r2SCAN with HSE06 band edges run on Pr5Si2O8(SeO3)3F (#2), antisite F on the O sublattice, most favourable growth environment for this defect, position 2i, (x, y, z) = (0.35, 0.69, 0.32) (remark: further charges may be stable) finished: formation energy with Fermi level in mid gap = 1.31 eV
r2SCAN with HSE06 band edges run on Zn4Se3S (#215), Zn vacancy, at the allowed chemical potentials that minimize its formation energy (remark: further charges may be stable) finished: formation energy with Fermi level in mid gap = 1.09 eV
r2SCAN with HSE06 band edges run on La3Mo4O16F (#2), Mg at the La position, most favourable growth environment for this defect, position 2i, (x, y, z) = (0.22, 0.72, 0.38) (remark: further charges may be stable) finished: formation energy with Fermi level in mid gap = 1.73 eV
r2SCAN+rVV10 with HSE06 band edges run on Bi4Se3S3 (#26), S vacancy, 2b site (0.5, 0.45, 0.27), under growth conditions most favorable to the defect (remark: further charges may be stable) finished: formation energy with Fermi level in mid gap = 0.13 eV
r2SCAN with HSE06 band edges run on BaAgScS3 (#62), H at an interstitial site, at the allowed chemical potentials that minimize its formation energy finished: formation energy with Fermi level in mid gap = 1.40 eV
r2SCAN with HSE06 band edges run on Ba3Y2O6 (#139), O vacancy, 8g position, fractional coordinates 0, 0.5, 0.08, growth environment where the defect forms most readily (remark: further charges may be stable) finished: formation energy with Fermi level in mid gap = -1.49 eV
r2SCAN with HSE06 band edges run on Cu2GaBS4 (#82), Si at the Ga position, at the allowed chemical potentials that minimize its formation energy finished: formation energy with Fermi level in mid gap = 1.39 eV
r2SCAN+rVV10 with HSE06 band edges run on InAl2Sb3 (Cc), Sb vacancy, site 4a at 0.13 0.09 0.39, in the growth that favours it most finished: formation energy with Fermi level in mid gap = 2.20 eV